Computed values

Sc2SbTe (R3m); r2SCAN meta-GGA; unit-cell volume (hexagonal axes, 12 atoms): 310.4 Å³
KRb2MoSe4 (I-42m); MACE-MPA-0 (machine-learned potential); unit-cell volume: 569.3 Å³; number of atoms in the cell: 16; volume per atom: 35.58 Å³
Ga2SnGeS6 (Fdd2); optB88-vdW; unit-cell volume: 3869 Å³; number of formula units Z: 16; volume per atom: 24.18 Å³
Ba2Ca3Bi2O2 (P-4m2); DFT (PBEsol); unit-cell volume (9 atoms): 250.1 Å³; volume per atom: 27.79 Å³
hafnium tetrachloride (HfCl4) (I-42m); HSE06+D3; unit-cell volume: 348.3 Å³; number of formula units Z: 2; volume per atom: 34.83 Å³
Sc2Cu2Zn (P4/mbm); MACE-MPA-0 (machine-learned potential); unit-cell volume (10 atoms): 172.6 Å³
IrWSe5 (P21/m); r2SCAN+rVV10; unit-cell volume (Z = 2): 296.8 Å³; volume per atom: 21.20 Å³
ZrPtGa (P6_3/mmc); HSE06 hybrid DFT; unit-cell volume: 102.6 Å³; number of atoms in the cell: 6